Calculated properties

Compound	Space group	System	Theory	Result
BaSi2	P-3m1, no. 164	lattice parameters set to CaSi2 values	DFT-PBEsol	electrical resistivity at 300 K 21.1 μΩ cm
PdTeCl	Pnma, no. 62	-	HSEsol	theoretical lowest direct bandgap 0.97 eV; ρ_calc 6.22 g/cm^3; ΔE vs. competing phases 14 meV atom⁻¹
OsThSe	F-43m, no. 216	-	DFT-r2SCAN	ρ_calc 11.88 g/cm^3; cohesive energy Ec 5.90 eV/atom; total density of states (TDOS) at EF 0.295 per eV per atom
AgYSrSe3	Cmcm, no. 63	-	HSEsol	theoretical bandgap energy 2.08 eV